{"compound": "Ag3VO4", "space_group": "Pmn21", "method": "r2SCAN", "mean electron mass [electron masses]": 1.10}
{"compound": "BaAu2", "space_group": "I41/amd", "method": "r2SCAN", "interband ε2 (3 eV)": 5.4, "interband ε2 (5 eV)": 4.9}
{"compound": "LiLu2RuO6", "space_group": "P21/c", "system": "-1.6% uniaxial strain along [010]", "method": "PBEsol", "lowest optical phonon at the zone centre (negative if imaginary) [cm⁻¹]": 55.58}
{"compound": "orthorhombic Zn2InPN4", "space_group": "Pmn21", "method": "r2SCAN", "vibrational free energy (50 K) [meV/atom]": 81, "vibrational free energy (100 K) [meV/atom]": 80, "vibrational free energy (200 K) [meV/atom]": 72, "vibrational free energy (298 K) [meV/atom]": 57, "vibrational free energy (600 K) [meV/atom]": -20, "vibrational free energy (1000 K) [meV/atom]": -175}
{"compound": "NaCa2Si3O8(OH)", "space_group": "P-1", "system": "Ho on Ca's site, site 2i at 0.36 0.42 0.15, in the growth that favours it most", "method": "r²SCAN with HSE06 band edges", "remark": "further charges may be stable", "formation energy with Fermi level in mid gap [eV]": 0.31}
{"compound": "tetragonal AuGaAl intermetallic", "space_group": "P4/nmm", "method": "r2SCAN", "wavelength (dip in reflectance) [nm]": 530, "reflectance (dip in reflectance) [%]": 45}
{"compound": "tetragonal zinc silicate (Zn2SiO4)", "space_group": "I-42m", "system": "(301) surface, outermost layer O (out of ZnO), subsurface half a plane of O, Zn (out of ZnO) and Si", "method": "r2SCAN", "filled surface states above valence top [eV]": 0.70, "tensile surface stress averaged over directions [N/m]": -0.9}
{"compound": "NaCl-type magnesium selenide", "system": "-3% biaxial (001) strain at constant perpendicular cell length", "method": "PET-OMAD-S (machine-learned potential)", "energy relative to the unstrained cell [meV/atom]": 20.21, "mean in-plane stress, positive in tension [GPa]": -5.820}
{"compound": "monoclinic Fe2InO4 (iron indium oxide)", "space_group": "Cm", "method": "r²SCAN+U", "calculated least direct gap [eV]": 0.83}
{"compound": "ottemannite Sn2S3", "space_group": "Pnma", "method": "r²SCAN+rVV10", "mean on site force constant (Sn) [N/m]": 126, "mean on site force constant (S) [N/m]": 113}
{"compound": "sillenite Bi12TiO20", "system": "electron transport", "method": "HSE06+SOC", "Seebeck coefficient at 900 K (doping 1e+18 per cm³) [μV/K]": -678, "Seebeck coefficient at 900 K (doping 1e+19 per cm³) [μV/K]": -480, "Seebeck coefficient at 900 K (doping 1e+20 per cm³) [μV/K]": -284, "Seebeck coefficient at 900 K (doping 1e+21 per cm³) [μV/K]": -102}
{"compound": "marcasite ruthenium diphosphide", "method": "r2SCAN", "mean on site force constant (Ru) [N/m]": 335, "mean on site force constant (P) [N/m]": 240}
{"compound": "trigonal CsBiMnCl6 (cesium bismuth manganese chloride)", "space_group": "P312", "method": "r²SCAN+U+rVV10 shifted to the HSE06 gap", "refractive index at long wavelengths": 1.78, "electronic permittivity": 3.15, "refractive index at 589 nm": 1.82, "birefringence at long wavelengths": 0.032, "birefringence at 589 nm": 0.038, "Abbe number": 25}
{"compound": "MgSi2B12", "space_group": "Pnma", "method": "r²SCAN shifted to the HSE06 gap", "refractive index at long wavelengths": 2.79, "electronic permittivity": 7.78, "refractive index at 589 nm": 2.94, "birefringence at long wavelengths": 0.016, "birefringence at 589 nm": 0.026, "onset of direct absorption at 1 per μm [eV]": 3.11}
{"compound": "cubic NaRa2O6Br", "space_group": "Fm-3m", "system": "(001)-plane biaxial strain: -0.5%", "method": "HSE06", "calculated smallest direct gap [eV]": 2.855}
{"compound": "monoclinic Na3Ce2AcS6 (sodium cerium actinium sulfide)", "space_group": "C2/m", "method": "r²SCAN+rVV10", "mean electron mass [electron masses]": 3.40}
{"compound": "KNa2P3O9", "space_group": "P-1", "method": "r2SCAN", "bulk modulus [GPa]": 34}
{"compound": "monoclinic Ca3Pa2PuP6 (calcium protactinium plutonium phosphide)", "space_group": "C2/m", "method": "r2SCAN", "energy of formation [eV per atom]": -1.5}
{"compound": "Si2(CN2)N2", "space_group": "Aea2", "system": "(100) surface, ending in N over Si, from the bulk band edges", "method": "r2SCAN", "surface electron affinity [eV]": 2.1}
{"compound": "chalcopyrite cadmium silicon arsenide", "space_group": "I-42d", "system": "Cd 3d core electrons, reference: cadmium, in space group 194", "method": "r2SCAN", "binding energy from the valence band top [eV]": 404.61, "binding energy shift [eV]": -0.59, "initial state part of the shift [eV]": -1.17, "screening part of the shift [eV]": 0.58}
{"compound": "orthorhombic V12Al3Sn intermetallic", "space_group": "Pmmm", "method": "r2SCAN", "mean Bader basin volume (V) [Å³]": 13.5, "mean Bader basin volume (Al) [Å³]": 15.0, "mean Bader basin volume (Sn) [Å³]": 22.3}
{"compound": "rhombohedral Li2NiCoF6 (lithium nickel cobalt fluoride)", "space_group": "R3", "method": "r²SCAN+U", "energy of formation [eV per atom]": -2.7}
{"compound": "orthorhombic CoRhSb2 (cobalt rhodium antimonide)", "space_group": "Pmma", "method": "r2SCAN", "electrons per atom (filled shells, Sb 5p)": 3.3, "band centre from the Fermi level (filled shells, Sb 5p) [eV]": -3.93}
{"compound": "TaMn", "space_group": "Pm-3m", "method": "r2SCAN", "energy of formation [eV per atom]": -0.1}
{"compound": "orthorhombic Zr4C3O", "space_group": "Cmmm", "system": "F_O defect, 1 out of 4", "method": "WC", "density of states within about 0.4 eV of the Fermi level [states/eV per atom]": 0.266}
{"compound": "tetragonal Hf3Pt4Bi2Sb2 (hafnium platinum bismuth antimonide)", "space_group": "I-42m", "system": "hole carriers", "method": "r²SCAN+SOC", "remark": "The undoped crystal's own electrons and holes change the coefficient by 10 μV/K or more up to 10¹⁸ per cm³ at 600 K and up to 10¹⁹ at 900 K, and the second set's often at heavier doping and lower temperature too. Those values, of which some even have their sign reversed, hang on the gap, and on giving electrons and holes the same relaxation time. HSE06 gives these bands a gap of 0.71 eV", "highest power factor over relaxation time (300 K) [×10¹⁰ W/(m K² s)]": 11, "highest power factor over relaxation time (600 K) [×10¹⁰ W/(m K² s)]": 29, "highest power factor over relaxation time (900 K) [×10¹⁰ W/(m K² s)]": 43}
{"compound": "tetragonal ZnIn2SnP4 (zinc indium tin phosphide)", "space_group": "P-42m", "method": "r2SCAN", "density [g/cm³]": 4.62, "energy above competing phases [meV/atom]": 9, "cohesive energy [eV/atom]": 3.20}
{"compound": "CaPb", "space_group": "P4/mmm", "method": "r2SCAN", "field gradient Vzz (Ca) [×10²¹ V/m²]": -0.91, "field gradient's asymmetry (Ca)": 0.00, "quadrupole coupling size (Ca) [MHz]": 0.895, "highest NQR line (Ca) [MHz]": 0.192, "field gradient Vzz (Pb) [×10²¹ V/m²]": -52.8, "field gradient's asymmetry (Pb)": 0.00}
{"compound": "Rh6In5Ga", "space_group": "Cmmm", "method": "r2SCAN", "mean Bader basin volume (Rh) [Å³]": 17.7, "mean Bader basin volume (In) [Å³]": 14.7, "mean Bader basin volume (Ga) [Å³]": 12.2}
{"compound": "tetragonal CoPd intermetallic", "space_group": "P4/mmm", "method": "PBEsol+SOC", "remark": "not the ground state", "net moment [μB per atom]": 0.0, "experiment": "CoPd (Fm-3m): saturation moment per atom = 1.16 μB (extrapolated to 0 K and infinite field, magnetic induction)"}
{"compound": "rhombohedral CsC4 (cesium carbide)", "space_group": "R-3m", "method": "HSE06", "calculated band gap [eV]": 0.0}
{"compound": "orthorhombic CaZnIn4 intermetallic", "space_group": "Cmcm", "method": "r2SCAN", "volume [Å³ per atom]": 25}